Calculated properties

PBEsol+SOC run on calcium ruthenium tin germanide CaRu3SnGe [#187] finished: magnetic moment = 0.14 μB per atom
r²SCAN run on ZrAgAu intermetallic [#11] finished: formation energy = -0.37 eV per atom
r2SCAN+SOC run on scandium molybdenum tin nitride ScMoSnN [#164] finished: density of states within about 0.2 eV of the Fermi level = 0.539 states/eV per atom
HSE run on Cs5P5Se12 [P-4] finished: formation energy = -0.70 eV per atom
HSE run on cesium potassium cadmium bromide CsK2CdBr5 [#140] finished: computed band gap = 4.02 eV
r2SCANh run on BIT [#7] (remark: without LO-TO splitting) finished: highest zone-center phonon = 869 cm⁻¹
MACE-MPA-0 (machine-learned potential) run on KPN2 [#227] finished: bulk modulus = 152 GPa
r²SCAN run on strontium rhodium palladium phosphide SrRhPdP2 [#119], In replacing Pd, 1-in-5 replacement finished: lattice constant a = 4.216 Å, lattice constant c = 9.948 Å, mean distance from the doped site to its 4 nearest neighbours = 2.597 Å, change in volume per atom = 3.716 %
r²SCAN run on Pd2SnBi intermetallic [#57] finished: states at Fermi level with spin-orbit coupling = 0.46 per eV per atom
r²SCAN run on lithium yttrium uranium sulfide Li2Y2US6 [#12] finished: volume = 22.8 Å³ per atom
r²SCAN run on NiAuZn [Cm] finished: plasma frequency = 5.67 eV, rms Fermi velocity = 7.57 ×10⁵ m/s, resistivity times mean free path = 11.9 ×10⁻¹⁶ Ω m², lowest plasma frequency = 4.06 eV, highest plasma frequency = 7.02 eV, resistivity times mean free path along best axis = 7.92 ×10⁻¹⁶ Ω m²
r²SCAN run on Tb2CdGe2 [P4/mbm] finished: field gradient Vzz (Cd) = -3.66 ×10²¹ V/m², field gradient's asymmetry (Cd) = 0.00, field gradient Vzz (Ge) = -11.4 ×10²¹ V/m², field gradient's asymmetry (Ge) = 0.38, quadrupole coupling size (Ge) = 54.0 MHz, highest NQR line (Ge) = 8.90 MHz
r2SCAN+rVV10 run on La5Bi4As [I4/mmm] finished: resistivity times mean free path along worst axis = 258 ×10⁻¹⁶ Ω m²
r2SCAN + SOC run on BaCaPb [Pnma] (remark: The undoped crystal's own electrons and holes change the coefficient by 10 μV/K or more up to 10¹⁹ per cm³ at 600 K and up to 10²⁰ at 900 K, and the second set's often at heavier doping and lower temperature too. Those values, of which some even have their sign reversed, hang on the gap, and on giving electrons and holes the same relaxation time. r2SCAN usually makes a gap too narrow) finished: undoped Seebeck coefficient (c, 300 K) = -577 μV/K, undoped Seebeck coefficient (c, 600 K) = -336 μV/K, undoped Seebeck coefficient (c, 900 K) = -259 μV/K
r²SCAN run on chalcopyrite BeGeN2, (001) biaxial strain, ε = +2.4% finished: energy relative to the unstrained cell = 10.96 meV/atom, mean in-plane stress, positive in tension = 7.933 GPa
r²SCAN run on CrFe2Pt8 intermetallic [#12] finished: magnetisation = 0.37 T, spin polarisation at Fermi level = -32 %
HSE run on Cu3VS3Te [#160] finished: lowest optical phonon at the zone centre (negative if imaginary) = 76.92 cm⁻¹
r²SCAN run on TiFe3Ni12 intermetallic [#123] finished: magnetic moment = 1.02 μB per atom
r²SCAN run on Y5Ir2Pb intermetallic [#140] finished: resistivity times mean free path along worst axis = 28.2 ×10⁻¹⁶ Ω m², spin polarisation of current = -18 %
r2SCAN with HSE06 band edges run on titanite (calcium titanosilicate) [#15], N replacing O, 8f position, fractional coordinates 0.1, 0.21, 0.62, synthesis conditions most favouring the defect (remark: further charges may be stable) finished: formation energy with Fermi level in mid gap = 2.27 eV
r²SCAN run on VWB2 [Pmc21] finished: nearest neighbours (B–B) = 1.83 Å, nearest neighbours (V–B) = 2.25 Å, nearest neighbours (W–B) = 2.28 Å
r²SCAN run on PtSnTe [Pca21], (100) surface, ending in SnTe over 2 Pt finished: outer atoms move out from slab middle (Te) = 0.06 Å, outer atoms move out from slab middle (Sn) = -0.28 Å
r2SCAN+U run on Na2LiCeCl6 [P21/c] finished: computed least direct gap = 2.16 eV
r2SCAN+rVV10 run on glassy Ti-Nb-O (cation ratio Ti:Nb = 80:20) (remark: a learned potential made the glass) finished: density = 4.11 g/cm³
r2SCAN+rVV10 run on rubidium bismuth telluride RbBi5Te8 [#12] finished: energy above hull = 34 meV/atom, cohesive energy = 2.77 eV/atom, density = 6.76 g/cm³, formation energy with spin-orbit coupling = -0.290 eV/atom
r²SCAN run on Sc6Ag5Zn [Cmmm] finished: field gradient Vzz (Zn) = 0.55 ×10²¹ V/m², field gradient's asymmetry (Zn) = 0.48, quadrupole coupling size (Zn) = 1.62 MHz, highest NQR line (Zn) = 0.467 MHz
r2SCAN+rVV10 run on Rb3PaGe2Se6 [#12] finished: mean Bader charge (Rb) = 0.78 e, mean Bader charge (Pa) = 2.15 e, mean Bader charge (Ge) = 0.79 e, mean Bader charge (Se) = -1.01 e
r²SCAN run on YRuRhGa2 [I-4m2] finished: elastic constant (C11) = 201 GPa, elastic constant (C12) = 91.3 GPa, elastic constant (C13) = 98.2 GPa, elastic constant (C33) = 176 GPa, elastic constant (C44) = 18.3 GPa, elastic constant (C66) = 69.8 GPa
r2SCAN+rVV10+SOC run on ST12 germanium, substitutional Pb (site 1 of 2), 1-in-48 replacement (remark: doubtful: it includes the strain energy of another functional's geometry) finished: substitution energy = 0.90 eV
r2SCAN + SOC run on TaN [P-62m], electrons (remark: The undoped crystal's own electrons and holes change the coefficient by 10 μV/K or more up to 10²⁰ per cm³ at 300 K, up to 10²¹ at 600 K and up to 10²¹ at 900 K, and the second set's often at heavier doping and lower temperature too. Those values hang on the overlap, and on giving electrons and holes the same relaxation time. r2SCAN can close a real gap. HSE06 gives these bands no gap) finished: Seebeck coefficient at 900 K (doping 1e+18 per cm³) = -3 μV/K, Seebeck coefficient at 900 K (doping 1e+19 per cm³) = -3 μV/K, Seebeck coefficient at 900 K (doping 1e+20 per cm³) = -4 μV/K, Seebeck coefficient at 900 K (doping 1e+21 per cm³) = -7 μV/K
r²SCAN run on gallium chromium selenide GaCr2Se4 [#227] finished: electrons per atom (filled shells, Ga 4s) = 1.2, band centre from the Fermi level (filled shells, Ga 4s) = -7.90 eV, electrons per atom (filled shells, Ga 4p) = 1.6, electrons per atom (filled shells, Cr 3d) = 4.7, band centre from the Fermi level (filled shells, Cr 3d) = -2.93 eV, electrons per atom (filled shells, Se 4p) = 4.6
r2SCAN+rVV10 run on rubidium cadmium bromide Rb4Cd3Br10 [#139] finished: formation energy = -1.49 eV per atom